First-principles data

HSE06 predicts that HfZr2Cu in P4/mmm (+1.6% biaxial strain in the (001) plane) (remark: without LO-TO splitting) has a highest Γ-point phonon frequency of 168 cm^-1. r2SCAN+rVV10 gives Ba3GeO in Imma (remark: has imaginary modes; without LO-TO splitting) a highest Γ-point phonon frequency of 314 cm^-1. MACE-MPA-0 (machine-learned potential) gives Sn2Pb3Se2Te3 in R3m (-1.6% uniaxial strain along [1-100]) (remark: without LO-TO splitting) a highest Γ-point phonon frequency of 152 cm^-1. SevenNet-0 (machine-learned potential) predicts that Ti5SnSi2 in I4/mcm (remark: without LO-TO splitting) has a highest Γ-point phonon frequency of 407 cm^-1. rVV10 predicts that Hf2TaSe3Te3 in P3m1 (-1.5% biaxial strain in the (0001) plane) (remark: without LO-TO splitting) has a highest Γ-point phonon frequency of 220 cm^-1. r2SCAN predicts that Mg3BN3 in P63/m (at 3 GPa) (remark: without LO-TO splitting) has a highest Γ-point phonon frequency of 1020 cm^-1. MACE-MPA-0 (machine-learned potential) gives Mo2PtRh in I4/mmm (remark: without LO-TO splitting) a highest Γ-point phonon frequency of 179 cm^-1. r2SCAN predicts that CsLiCu2Br4 in I222 (remark: without LO-TO splitting) has a highest Γ-point phonon frequency of 306 cm^-1.